Simulation summary

1. OsO4 (space group C2/c): revPBE (remark: it relaxed far from the starting structure) unit cell volume (Z = 4) 721.4 Å³, volume per atom 36.07 Å³